Simulation summary

Task: estimate the r2SCAN+U result for BiMnO4 (space group I41/amd, No. 141) (remark: has imaginary modes; without LO-TO splitting).
Answer: top optical phonon 793 cm⁻¹